DFT results

compound; symmetry; theory; remark; result
Nb2Ru6B; Fm-3m, cubic; WC; -; "conventional cell volume 491.3 Å³; number of formula units Z 4"
SrIrGe3; I4mm; PBEsol; -; "conventional cell volume 198.8 Å³; number of atoms in the cell 10"
CuGaI4; I-4; r²SCAN+rVV10; -; "conventional cell volume 422.8 Å³; number of formula units Z 2"
La2Si2O7; P1; r2SCAN; -; "conventional cell volume 294.6 Å³; number of atoms in the cell 22"
BCl3; P63/m; PBEsol+D3(BJ); -; "conventional cell volume (8 atoms) 194.4 Å³; volume per atom 24.30 Å³"
NiRhAl4; P4/mmm, tetragonal; MACE-MPA-0 (machine-learned potential); -; "conventional cell volume 96.66 Å³; number of formula units Z 1"
Sc3Sn4B; P-31m, trigonal; r2SCAN; -; "conventional cell volume 366.1 Å³; number of formula units Z 2; volume per atom 22.88 Å³"
Ti5Ru; P63/mmc, hexagonal; r2SCAN; -; "conventional cell volume (12 atoms) 200.6 Å³; volume per atom 16.71 Å³"
Ba2Sb; Fm-3m, cubic; HSEsol; -; "conventional cell volume 538.2 Å³; number of formula units Z 4"
Ca2La2O5; P-1; r2SCAN; -; "conventional cell volume (63 atoms) 983.4 Å³; volume per atom 15.61 Å³"
V2MoAu; P4/nmm, tetragonal; PBEsol; -; "conventional cell volume 116.4 Å³; number of atoms in the cell 8"
Sr2CrWO6; C2/m; r²SCAN+U; -; "conventional cell volume 242.8 Å³; number of formula units Z 2"
SnSb2Te; R3m, rhombohedral; r²SCAN+rVV10; -; conventional cell volume (hexagonal axes, Z = 3) 382.3 Å³
VRh3Ir4; P4/mmm, tetragonal; r2SCAN; -; "conventional cell volume 110.6 Å³; number of formula units Z 1"
pyrochlore-type Sc2Si2O7; -; AM05; -; "conventional cell volume 802.1 Å³; number of atoms in the cell 88"
Na2CdO2; I4/mmm, tetragonal; PBEsol+D3; -; "conventional cell volume 148.2 Å³; number of formula units Z 2; volume per atom 14.82 Å³"
LaThBiN; P4/nmm; r2SCAN; -; "conventional cell volume (Z = 2) 213.3 Å³; volume per atom 26.66 Å³"
HfZrAg2Ge4; P4mm, tetragonal; r2SCAN; -; conventional cell volume (8 atoms) 143.1 Å³
Ta5Nb2Fe; Pbam; r2SCAN; -; conventional cell volume (Z = 2) 275.0 Å³
Sn3S2BrCl; Cm, monoclinic; PBEsol; doubtful; "conventional cell volume 419.4 Å³; number of formula units Z 2"
FeWF6; Fm-3m, cubic; PET-OMat-S (machine-learned potential); -; "conventional cell volume (Z = 4) 555.2 Å³; volume per atom 17.35 Å³"
half-Heusler TiNiGe; -; PBEsol; -; conventional cell volume (Z = 4) 174.8 Å³
Ti4TaGe5; P4/mmm, tetragonal; SCAN; -; "conventional cell volume 157.0 Å³; number of formula units Z 1"
Ba2Ca2Cu2Ga2O6SeS; Pmma, orthorhombic; r2SCAN; -; "conventional cell volume 478.4 Å³; number of atoms in the cell 32"
SrSnTi2O6; P4/mmm, tetragonal; SevenNet-l3i5 (machine-learned potential); -; "conventional cell volume (10 atoms) 123.3 Å³; volume per atom 12.33 Å³"
CuNbO3; C2/m; MACE-MPA-0 (machine-learned potential); -; conventional cell volume (40 atoms) 585.3 Å³
LiH2F3; Pnma; r²SCAN+rVV10; -; "conventional cell volume 190.8 Å³; number of formula units Z 4; volume per atom 7.950 Å³"
perovskite-type YRh3B; Pm-3m; PBE; -; conventional cell volume (Z = 1) 74.67 Å³
ZrSnH2; Pmm2, orthorhombic; PBE; -; "conventional cell volume 183.3 Å³; number of atoms in the cell 12"
PdTa2S6; C2/m, monoclinic; rev-vdW-DF2; -; "conventional cell volume (Z = 2) 332.3 Å³; volume per atom 18.46 Å³"
TiTaFeRu; F-43m, cubic; r2SCAN; -; "conventional cell volume 233.3 Å³; number of formula units Z 4"
Si2Se; Cmcm, orthorhombic; r²SCAN+D4; -; "conventional cell volume 275.4 Å³; number of formula units Z 4; volume per atom 22.95 Å³"